Calculated properties

formula  space group  theory  compression modulus [GPa]  measured
SnSe2  R-3m  r2SCAN+rVV10  31  -
V₂RuSi  P4₁22, No. 91  DFT (r2SCAN)  246  -
Li₂RaGeSe₄  I4̄2m, No. 121  DFT (PBEsol)  36  -
Ba3ScPt4  P4/mmm  DFT (r2SCAN)  65  -
LaOs₂Si₂  I4/mmm, No. 139  DFT (r2SCAN)  139  -
Y₃Ag₃Ga₈  Immm, No. 71  DFT (r2SCAN)  88  -
CsRb₂Na₃P₂  R3̄m, No. 166  MACE-MPA-0 (machine-learned potential)  11  -
Ba4Sc3O10  I4/mmm  DFT (r2SCAN)  111  -
Pu(TeO₃)₂  P2₁/c, No. 14  DFT (r2SCAN)  48  -
V3Mo3B4  Amm2  DFT (r2SCAN)  298  -
spinel manganese ferrite  -  r2SCAN+U  172  bulk modulus = 185 GPa (spinel)
MgHfRuCu  F4̄3m, No. 216  hybrid DFT (HSE06)  137  -
SrLaInSeS₃  Pmc2₁, No. 26  r2SCAN+rVV10  64  -
beta-ZrNiH  Cmcm, No. 63  DFT (r2SCAN)  150  -
CaAu₄Cd₂  I4/mmm, No. 139  DFT (r2SCAN)  95  -
CsHg₂F₆  Fm3̄m, No. 225  DFT (r2SCAN)  67  -